La6As3TeS2 (C2/m)
functional: r2SCAN+rVV10
N(EF) with SOC: 0.39 per eV per atom

orthorhombic VNi₅Ir₆ intermetallic (Immm)
functional: r²SCAN
N(EF) with SOC: 0.97 per eV per atom
SOC-corrected cohesive energy: 5.61 eV per atom